Computed values

Ag5O6Te [C2/m, no. 12]
functional: r²SCAN
energy above hull: 12 meV/atom
cohesive energy: 3.28 eV/atom
states at Fermi level: 0.21 per eV per atom
unenhanced Sommerfeld coefficient: 5.9 mJ/(mol K²)
density: 7.79 g/cm³
formation energy with spin-orbit coupling: -0.471 eV/atom